{"compound": "monoclinic neodymium diselenide", "space_group": "P21/c, No. 14", "method": "r2SCAN and r2SCAN+rVV10", "static k value": 32.0}